DFT results

formula, space group, theory, remark, total magnetic moment [μB/formula unit]
BaRh2, Imma, DFT (r2SCAN), -, 1.34
La2CoO3F3, C2/c, DFT (r2SCAN), -, 0.00
CaMnSe3, I4/m, DFT (PBE), not the ground state, 0.00
BaSrRuTiO6, I-4m2, DFT (LDA), another spin order may be lower, 1.68